First-principles data

crystal & case & functional & metastable transition level above valence band (+4/+3) [eV] & metastable transition level below conduction band (+4/+3) [eV] & metastable transition level above valence band (+3/+2) [eV] & metastable transition level below conduction band (+3/+2) [eV] & metastable transition level above valence band (0/-1) [eV] & metastable transition level below conduction band (0/-1) [eV] \\
\hline
zircon-type HfSiO$_4$ & N-P pair (N$_{O}$–P$_{Si}$) & hybrid DFT (HSE06) & 0.52 & 6.72 & 0.42 & 6.82 & 7.07 & 0.17 \\